Computed values

Cs3RbCd2Pb2 in Pm, Tl substituting for Pb (site 2 of 2), 1 in 8; r2SCAN+rVV10; ΔE_sub 0.79 eV
triclinic LiPuO2(AsO4) in P-1; r2SCAN meta-GGA; magnetization M 0.22 μ_B/atom
CsCdP3O9 in Pnma, C on O's site, site 4c at 0.29 0.25 0.32; r2SCAN with HSE06 band edges; charge-state transition level (+2/0) referenced to the VBM 2.31 eV; charge-state transition level (+2/0) under the CBM 4.11 eV; acceptor ionization energy (0/-1) 2.88 eV; charge-state transition level (0/-1) under the CBM 3.54 eV; charge-state transition level (-1/-2) referenced to the VBM 5.47 eV; charge-state transition level (-1/-2) under the CBM 0.95 eV
Ti2RuNi2Si5 in P4mm; r2SCAN+rVV10; cell volume per atom 12.6 Å3/atom
non-crystalline La2Hf2O7, copper interstitial defect, avg. over sites; HSE06 hybrid DFT (remark: this method failed its lab check; a learned potential made the glass); charge-state transition level (+3/+2) referenced to the VBM 0.56 eV; charge-state transition level (+3/+2) under the CBM 4.77 eV; charge-state transition level (+2/+1) referenced to the VBM 1.85 eV; charge-state transition level (+2/+1) under the CBM 3.48 eV; charge-state transition level (+1/0) referenced to the VBM 4.66 eV; donor ionization energy (+1/0) 0.67 eV
monoclinic Y4Ga2O9 in P21/c, substitutional chromium impurity at the gallium site, Wyckoff position 4e at (0.45, 0.17, 0.12); r2SCAN with HSE06 band edges; charge-state transition level (+3/+2) referenced to the VBM 1.11 eV; charge-state transition level (+3/+2) under the CBM 4.23 eV; charge-state transition level (+2/+1) referenced to the VBM 1.76 eV; charge-state transition level (+2/+1) under the CBM 3.57 eV; charge-state transition level (+1/0) referenced to the VBM 3.50 eV; donor ionization energy (+1/0) 1.84 eV
hexagonal ordered MoTe1.5Se0.5 in P-6m2; HSE06 hybrid DFT; theoretical minimum vertical gap between the valence and conduction bands 0.52 eV; theoretical band gap with SOC 0.38 eV
cubic ordered Al0.75In0.25Se in Pm-3m; optB88-vdW (remark: without LO-TO splitting); highest optical phonon frequency at Γ 169 cm^-1
HfZr2Co2 in P4/mbm; r2SCAN meta-GGA; largest magnetic moment from the spin density integrated over an atomic sphere 1.14 μ_B; splitting between spin-up and spin-down bands averaged over the top 1 eV of filled states 0.049 eV; avg. spin splitting (CBM to CBM + 1 eV) 0.055 eV; largest transport spin polarization 5 %; total energy of the lowest non-AM ordering minus that of the lowest AM ordering 14 meV per magnetic atom
tetragonal Mg2PtSn in P4/mmm; r2SCAN+SOC; ΔHf -0.49 eV per atom
triclinic C12H8MnN2Se3Sn in P-1; r2SCAN+rVV10; elastic tensor component C45 -2.3 GPa; elastic tensor component C46 -0.1 GPa; elastic tensor component C56 -1.4 GPa
rhombohedral Hf2NbN2 in R3m; M11-L; density of states within about 0.2 eV of the Fermi energy 0.305 states/eV per atom